crystal; space group; method; result
Si5C3Ge2; P3m1; WC; "unit-cell volume (10 atoms) 137.7 Å³; volume per atom 13.77 Å³"
AuGa2; Fm-3m; GGA-PBE; "unit-cell volume 237.9 Å³; number of formula units Z 4; volume per atom 19.83 Å³"